First-principles data

Formula; Space group; Theory; Result
orthorhombic Pb₂NiNpO₈ (lead nickel neptunium oxide); Cmmm, no. 65; HSE06; "sizes of the largest moments within atomic spheres (Ni) 1.72 μB; sizes of the largest moments within atomic spheres (Np) 1.03 μB"
hexagonal La₃BeTiS₇ (lanthanum beryllium titanium sulfide); P6₃, no. 173; HSE06; sizes of the largest moments within atomic spheres (Ti) 0.65 μB